Computed values

compound; space group; functional; result
Li2BiSbSe4; P2/m; r²SCAN; "m*_DOS (electrons) 0.27 mₑ; Nc at room temperature 3.5e+18 per cm³; energy of the next conduction band above the lowest one 0.77 eV; effective mass of holes 0.85 mₑ; mh* (DOS) 1.7 mₑ; effective DOS Nv (T = 300 K) 5.8e+19 per cm³"
Cs3AcO3; Imma, #74; r2SCAN+rVV10; "m*_DOS (electrons) 0.43 mₑ; Nc at room temperature 7.1e+18 per cm³; energy of the next conduction band above the lowest one 0.65 eV; effective mass of holes 1.6 mₑ; mh* (DOS) 2.1 mₑ; effective DOS Nv (T = 300 K) 7.6e+19 per cm³"
TlBH4 (thallous borohydride); Imm2, #44; r²SCAN; "m*_DOS (electrons) 2.5 mₑ; Nc at room temperature 9.7e+19 per cm³; energy of the next conduction band above the lowest one 0.37 eV; effective mass of holes 0.71 mₑ; mh* (DOS) 1.2 mₑ; effective DOS Nv (T = 300 K) 3.2e+19 per cm³"
FePtPaO6; P-31c; r2SCAN+U; "m*_DOS (electrons) 9.1 mₑ; Nc at room temperature 6.9e+20 per cm³; energy offset of the next same-spin conduction band 0.00 eV; effective mass of holes 3.6 mₑ; mh* (DOS) 8.3 mₑ; effective DOS Nv (T = 300 K) 6e+20 per cm³"
Sm2Mo2O7; I41/a, #88; r2SCAN+U; "m*_DOS (electrons) 1.1 mₑ; Nc at room temperature 2.8e+19 per cm³; energy offset of the next same-spin conduction band 0.43 eV; absolute energy difference between the majority- and minority-spin conduction band edges 1.31 eV; effective mass of holes 1.9 mₑ; mh* (DOS) 3.7 mₑ"
C8H15N3O3S; P-1; r2SCAN+rVV10; "m*_DOS (electrons) 8.2 mₑ; Nc at room temperature 5.9e+20 per cm³; energy of the next conduction band above the lowest one 0.12 eV; effective mass of holes 28 mₑ; mh* (DOS) 13 mₑ; effective DOS Nv (T = 300 K) 1.2e+21 per cm³"
NaPa2UO8; F222; r²SCAN; "m*_DOS (electrons) 17 mₑ; Nc at room temperature 1.8e+21 per cm³; energy offset of the next same-spin conduction band 0.00 eV; absolute energy difference between the majority- and minority-spin conduction band edges 0.31 eV; effective mass of holes 22 mₑ; mh* (DOS) 9.7 mₑ"
RbCuAsCl6; C2, #5; r2SCAN+rVV10; "m*_DOS (electrons) 6.3 mₑ; Nc at room temperature 3.9e+20 per cm³; energy offset of the next same-spin conduction band 2.72 eV; absolute energy difference between the majority- and minority-spin conduction band edges 2.78 eV; effective mass of holes 13 mₑ; mh* (DOS) 9.5 mₑ"
KAgAl2Cl8; R-3, #148; r2SCAN+rVV10; "m*_DOS (electrons) 0.48 mₑ; Nc at room temperature 8.3e+18 per cm³; energy of the next conduction band above the lowest one 1.82 eV; effective mass of holes 7.6 mₑ; mh* (DOS) 12 mₑ; effective DOS Nv (T = 300 K) 1.1e+21 per cm³"
(NH4)2PO3F·H2O; P21/c; r2SCAN+rVV10; "m*_DOS (electrons) 0.54 mₑ; Nc at room temperature 1e+19 per cm³; energy of the next conduction band above the lowest one 0.80 eV; mh* (DOS) 24 mₑ; effective DOS Nv (T = 300 K) 3e+21 per cm³; energy separation ΔE to the next valence band 0.00 eV"
Cu2Br3Cl; C2/m, #12; r2SCAN+rVV10; "m*_DOS (electrons) 7.4 mₑ; Nc at room temperature 5e+20 per cm³; energy offset of the next same-spin conduction band 0.01 eV; effective mass of holes 0.98 mₑ; mh* (DOS) 3.5 mₑ; effective DOS Nv (T = 300 K) 1.6e+20 per cm³"
Na2NiSi4O10; P-1; r2SCAN+U; "m*_DOS (electrons) 2.6 mₑ; Nc at room temperature 1e+20 per cm³; energy offset of the next same-spin conduction band 0.30 eV; absolute energy difference between the majority- and minority-spin conduction band edges 0.62 eV; effective mass of holes 26 mₑ; mh* (DOS) 10 mₑ"
GdBiO3; R-3; r²SCAN; "m*_DOS (electrons) 0.89 mₑ; Nc at room temperature 2.1e+19 per cm³; energy offset of the next same-spin conduction band 1.01 eV; effective mass of holes 2.7 mₑ; mh* (DOS) 3.8 mₑ; effective DOS Nv (T = 300 K) 1.8e+20 per cm³"
Ba2UPuS6; P21/c, #14; r2SCAN+rVV10; "m*_DOS (electrons) 2.6 mₑ; Nc at room temperature 1.1e+20 per cm³; energy offset of the next same-spin conduction band 0.00 eV; absolute energy difference between the majority- and minority-spin conduction band edges 0.68 eV; effective mass of holes 6.9 mₑ; mh* (DOS) 2.5 mₑ"
RaSrBiI; R3m; r2SCAN+rVV10; "m*_DOS (electrons) 1.0 mₑ; Nc at room temperature 2.5e+19 per cm³; energy of the next conduction band above the lowest one 1.49 eV; effective mass of holes 2.0 mₑ; mh* (DOS) 3.1 mₑ; effective DOS Nv (T = 300 K) 1.4e+20 per cm³"
NaCeP4O12; P21/c, #14; r2SCAN+U; "m*_DOS (electrons) 33 mₑ; Nc at room temperature 4.7e+21 per cm³; energy offset of the next same-spin conduction band 0.00 eV; absolute energy difference between the majority- and minority-spin conduction band edges 0.88 eV; mh* (DOS) 22 mₑ; effective DOS Nv (T = 300 K) 2.5e+21 per cm³"